At the r2SCAN+rVV10 level, CsH (No. 194) shows a cell volume V of 120.5 Å³ and a number of atoms in the cell of 4.